monoclinic SrWO4 [P2/c] (+1.5% uniaxial strain along [001]) was studied in mBEEF (remark: doubtful), where its effective mass of electrons equals 3.01 m0.
trigonal Cs3ClF2 [P-3m1] was studied in r2SCAN+rVV10, where its convex hull distance ΔE_hull equals 32 meV atom⁻¹, its energy of cohesion equals 3.60 eV atom⁻¹ and its ρ equals 4.29 g/cc.